We ran r²SCAN+U on monoclinic NaYMnWO6 (P2_1, no. 4) and found that its largest site-resolved magnetic moment is 4.16 μ_B, its saturation magnetization is 0.00 T and its energy of the lowest non-ferromagnetic order relative to the ferromagnetic state is -4.1 meV per magnetic atom. When rhombohedral manganese chromium lead selenide MnCr2PbSe6 (R3, no. 146) is calculated with PBEsol+DMFT, the largest persistent d-electron local moment in the paramagnet is 3.605 μ_B and the largest instantaneous d-shell magnetic moment is 3.777 μ_B.